We ran PBEsol on Zn2Rb2OSeS in Cm and found that its formation energy is -1.1 eV/atom. When Am2CrSbO7 in Imma is calculated with r2SCAN+U, the formation energy is -2.7 eV/atom. When Mg4Ag intermetallic in I4/mmm is calculated with r²SCAN, the formation energy is -0.1 eV/atom. We ran PET-OMAD-S (machine-learned potential) on Zr8Rh2CuAg intermetallic in Pmma ((2,2) superlattice) and found that its formation energy is -0.3 eV/atom. When HfTiMnRh intermetallic in P4mm is calculated with HSE06, the formation energy is -0.4 eV/atom. When AgLaPbSeTe2 in Cmcm is calculated with HSE06, the formation energy is -1.0 eV/atom. When Mg4RbP2As in P4/mmm is calculated with WC (remark: doubtful: it includes the strain energy of another functional's geometry), the formation energy is -0.6 eV/atom. We ran r2SCAN+D3(BJ) on ordered BiOBr0.5I0.5 in P4mm and found that its formation energy is -1.3 eV/atom.